DFT results

According to r²SCAN+U+rVV10, V2F9 in Cc has a unit-cell volume of 525.4 Å³, a number of atoms in the cell of 44 and a volume per atom of 11.94 Å³.
According to r2SCAN, cubic perovskite CsGeI3 has a unit-cell volume of 208.3 Å³ and a number of atoms in the cell of 5.
According to r2SCAN, Zr2PtIr3Si4 in P-4m2 has a unit-cell volume of 157.8 Å³, a number of atoms in the cell of 10 and a volume per atom of 15.78 Å³.
According to r2SCAN, Zr2ON2 in P1 has a unit-cell volume (40 atoms) of 522.0 Å³.
At the r2SCAN level, Nb2Co3 in I4/mmm (remark: doubtful: a missing or small moment may come from starting with too little spin, or none) shows a unit-cell volume of 132.7 Å³ and a number of atoms in the cell of 10.
At the PET-OMat-S (machine-learned potential) level, Ag5NiSn2 in R3m shows a unit-cell volume (hexagonal axes) of 440.5 Å³ and a number of formula units Z of 3.
At the PBEsol level, TaSi2C3 in P3m1 shows a unit-cell volume (Z = 1) of 69.32 Å³.
At the PBEsol level, BaRhPdSb2 in P4/nmm shows a unit-cell volume (Z = 2) of 230.1 Å³.
At the r2SCAN level, K3CdF6 in P2_1/c shows a unit-cell volume (20 atoms) of 357.2 Å³ and a volume per atom of 17.86 Å³.
At the PET-OMAD-S+D3(BJ) (machine-learned potential) level, Mg5SSe2Te2 in Imm2 shows a unit-cell volume of 540.3 Å³ and a number of atoms in the cell of 20.
According to PET-OMat-S (machine-learned potential), RbAlSbH in P3m1 has a unit-cell volume of 110.6 Å³ and a number of atoms in the cell of 4.
According to r2SCAN, SrCa2PN in Pnma has a unit-cell volume (Z = 4) of 450.6 Å³ and a volume per atom of 22.53 Å³.
According to r2SCAN, SnPb3Se4 in Pm-3m has a unit-cell volume of 231.8 Å³ and a number of atoms in the cell of 8.
At the PBEsol level, Mo4Se3 in R-3m shows a unit-cell volume (hexagonal axes, 21 atoms) of 354.6 Å³.
According to r²SCAN+rVV10, Na2InAlGe4 in Cc has a unit-cell volume of 713.9 Å³ and a number of formula units Z of 4.
According to r²SCAN+U, CrNbVO6 in P-42_1m has a unit-cell volume (Z = 2) of 189.4 Å³ and a volume per atom of 10.52 Å³.
According to LDA, Sc3N in R-3c has a unit-cell volume (hexagonal axes) of 406.8 Å³ and a number of atoms in the cell of 24.
At the PBEsol level, SrCu2SiS4 in P-42_1m shows a unit-cell volume of 325.9 Å³ and a number of formula units Z of 2.
At the r2SCAN level, KCu3Se3 in Pm-3n shows a unit-cell volume of 309.7 Å³ and a number of atoms in the cell of 14.
At the SevenNet-0 (machine-learned potential) level, RuZr3Ni2Si3 in P3m1 shows a unit-cell volume (9 atoms) of 156.2 Å³ and a volume per atom of 17.35 Å³.
At the PBEsol level, Sn7S5Se2 in C2/m shows a unit-cell volume (Z = 2) of 683.4 Å³.
According to OFR2, Pd4Mg3In5 in P-43m has a unit-cell volume of 250.1 Å³ and a number of formula units Z of 1.
According to r2SCAN, Ba2Si5N8 in Pmn2_1 has a unit-cell volume of 378.3 Å³ and a number of formula units Z of 2.
According to HSE06, Cs3OI in Pm-3m has a unit-cell volume of 204.4 Å³, a number of atoms in the cell of 5 and a volume per atom of 40.89 Å³.